DFT results

Ra2YNbO6 (Fm-3m) by r²SCAN → ΔE(VB1–VB2) 0.00 eV
RbNa2VO4 (I-42m) by r²SCAN → ΔE(VB1–VB2) 0.00 eV
CoSnS (P21/c) by r²SCAN → ΔE(VB1–VB2) 0.34 eV
C10H17N3O5S (P21) by r²SCAN+rVV10 → ΔE(VB1–VB2) 0.00 eV
Fr2NaAcBr6 (Fm-3m) by r²SCAN+rVV10 → ΔE(VB1–VB2) 0.00 eV
Sr2GeO4 (Fddd) by r²SCAN → ΔE(VB1–VB2) 0.00 eV
Na2LiRhCl6 (R3) by r²SCAN → ΔE(VB1–VB2) 0.00 eV
Ba4SnP4 (P42/nmc) by r²SCAN+rVV10 → ΔE(VB1–VB2) 0.00 eV
NbN (I41md) by r²SCAN → ΔE(VB1–VB2) 0.35 eV
Y3NbO7 (C2221) by r²SCAN → ΔE(VB1–VB2) 0.08 eV
C19H13ClO2 (P21) by r²SCAN+rVV10 → ΔE(VB1–VB2) 0.00 eV
Hf2ON2 (P2/c) by r²SCAN → ΔE(VB1–VB2) 0.00 eV
La4Hf3O12 (P-1) by r²SCAN → ΔE(VB1–VB2) 0.02 eV
KLiHg2Cl6 (R-3) by r²SCAN+rVV10 → ΔE(VB1–VB2) 0.00 eV
Ba3HfTi2O9 (P-3m1) by r²SCAN → ΔE(VB1–VB2) 0.00 eV
C18H6F10 (P-1) by r²SCAN+rVV10 → ΔE(VB1–VB2) 0.91 eV
C5H8N2O5 (P-1) by r²SCAN+rVV10 → ΔE(VB1–VB2) 0.17 eV
Y3AgO6 (P-1) by r²SCAN → ΔE(VB1–VB2) 0.15 eV
Nd2ONCl (P3m1) by r²SCAN → ΔE(VB1–VB2) 0.04 eV
Ba2CeO4 (I4/mmm) by r²SCAN → ΔE(VB1–VB2) 0.00 eV
ZrS2 (P21/m) by r²SCAN → ΔE(VB1–VB2) 0.37 eV
SrSb2Te4 (Cmcm) by r²SCAN+rVV10 → ΔE(VB1–VB2) 0.12 eV
BiCdS2Cl (Pnma) by r²SCAN → ΔE(VB1–VB2) 0.00 eV
C14H28Al4B2Br14N4 (P-1) by r²SCAN+rVV10 → ΔE(VB1–VB2) 0.24 eV
Ba2ScAsO6 (Fm-3m) by r²SCAN → ΔE(VB1–VB2) 0.00 eV
C18H10N2O (P-1) by r²SCAN+rVV10 → ΔE(VB1–VB2) 0.09 eV
BaSr2PbO5 (Immm) by r²SCAN → ΔE(VB1–VB2) 0.18 eV
Ce(IO3)4 (P42/n) by r²SCAN+rVV10 → ΔE(VB1–VB2) 0.00 eV
RuSeS (Pmn21) by r²SCAN → ΔE(VB1–VB2) 0.00 eV
LiAg4Cl5 (P3m1) by r²SCAN+rVV10 → ΔE(VB1–VB2) 0.00 eV
C4H10Cl4S2Te (P21) by r²SCAN+rVV10 → ΔE(VB1–VB2) 0.06 eV
Fr2CuAsCl6 (Fm-3m) by r²SCAN+rVV10 → ΔE(VB1–VB2) 0.37 eV